Simulation summary

| Formula | Symmetry | Functional | Remark | ΔHf [eV per atom] |
|---|---|---|---|---|
| cubic Ti₃Sn | #223 | r²SCAN | - | -0.3 |
| orthorhombic Pb₇C₃ | #44 | HSE | - | 1.0 |
| tetragonal Hf₅Fe₄Ru | #123 | r²SCAN | - | -0.3 |
| HfRhPtIn | I-4m2 | DFT-LDA | - | -0.8 |
| orthorhombic YCuO₃ | #62 | r²SCAN | - | -2.3 |
| hexagonal LaScCu₄ | #191 | r²SCAN | - | -0.2 |
| trigonal CaAl₁₂Si₄O₂₇ | #147 | r²SCAN | - | -3.2 |
| GaBP2 | P3m1 | r²SCAN | - | -0.2 |
| rhombohedral Ca₂Zn₃O₅ | #166 | r²SCAN | - | -2.2 |
| BaWF8 | P42/mbc | r²SCAN | - | -3.3 |
| trigonal Ba₁₇Ca₉MnO₂₇ | #156 | PBE0 | - | -2.6 |
| orthorhombic Ba₃Ho₂P₄S₁₆ | #60 | revPBE+D3 | - | -1.3 |
| rhombohedral Nb₄W₂AgCu | #166 | SevenNet-0 (machine-learned potential) | - | 0.2 |
| orthorhombic SmIrIn₂ | #63 | r²SCAN | - | -0.7 |
| La3Co2Ge2 | Immm | r²SCAN | - | -0.5 |
| trigonal Hf₆CN₂ | #162 | r2SCAN-L | doubtful: it includes the strain energy of another functional's geometry | -1.2 |